Simulation summary

Ag3InHfO5 (space group No. 157) by r²SCAN+rVV10 -> density 7.90 g/cm³, energy above competing phases 29 meV/atom, cohesive energy 5.00 eV/atom
Bi2TiO5 (space group No. 63) by r2SCAN -> density 7.15 g/cm³
amorphous W64Ta36 by r2SCAN (remark: a learned potential made the glass) -> density 17.612 g/cm³, mean coordination 12.83, mean bond length 2.926 Å, formation energy 0.278 eV/atom
amorphous Sb21Si18S61 by r²SCAN+rVV10 (remark: a learned potential made the glass) -> density 2.95 g/cm³
Ni2Sc2Te5 (space group No. 11) by r²SCAN+rVV10 -> density 6.04 g/cm³, energy above competing phases 73 meV/atom, cohesive energy 4.24 eV/atom, states at Fermi level 0.35 per eV per atom
Ba2Al2I (space group No. 194) by r2SCAN -> density 4.12 g/cm³, energy above competing phases -70 meV/atom, cohesive energy 3.41 eV/atom, states at Fermi level 0.45 per eV per atom
Rb4Ho4TcGe (space group P-1) by r2SCAN -> density 4.03 g/cm³, energy above competing phases 95 meV/atom, states at Fermi level 0.65 per eV per atom
TcOs3 (space group No. 194) by r2SCAN -> density 19.78 g/cm³, energy above competing phases -14 meV/atom, cohesive energy 7.67 eV/atom, states at Fermi level 0.64 per eV per atom